Computed values

We ran HSE on monoclinic FrSbS₃ (space group P2₁, no. 4) and found that its calculated band gap is 2.73 eV.
When BiTaO4 (space group I41/amd) is calculated with HSE, the formation energy is -2.13 eV/atom.
When trigonal BaSiTeO₆ (space group P312, no. 149) is calculated with HSE, the calculated band gap is 5.29 eV.
We ran r²SCAN on orthorhombic Sc₅Co₆Al (space group Cmmm, no. 65) and found that its field gradient Vzz (Al) is 0.41 ×10²¹ V/m², its field gradient's asymmetry (Al) is 0.46, its quadrupole coupling size (Al) is 1.44 MHz and its highest NQR line (Al) is 0.415 MHz.
We ran r²SCAN+rVV10 on amorphous Hf₀.₆₁Al₀.₂₆Zr₀.₁₃O₀.₈₉₆N₀.₆₄₉ (remark: a learned potential made the glass) and found that its density is 8.024 g/cm³, its Young's modulus is 166.685 GPa, its mean coordination of the cations is 5.512, its mean bond length is 2.077 Å and its formation energy is -2.717 eV/atom.
When WRu2Zn (space group Fm-3m) is calculated with HSE, the lowest optical phonon at the zone centre (negative if imaginary) is 139.0 cm⁻¹.
We ran HSE on trigonal Ba₂SrFe₃O₉ (space group P-3m1, no. 164) ([11-20]–[1-100] shear strain: +1.5%) and found that its magnetic moment is 0.80 μB/atom.
When triclinic C₁₃H₁₁AgClN₃ (space group P-1, no. 2) is calculated with r²SCAN+rVV10, the electrons per atom (filled shells, Ag 4d) is 9.8, the band centre from the valence band top (filled shells, Ag 4d) is -2.48 eV, the electrons per atom (filled shells, C 2p) is 2.7, the band centre from the valence band top (filled shells, C 2p) is -5.56 eV, the electrons per atom (filled shells, N 2p) is 3.1 and the band centre from the valence band top (filled shells, N 2p) is -5.86 eV.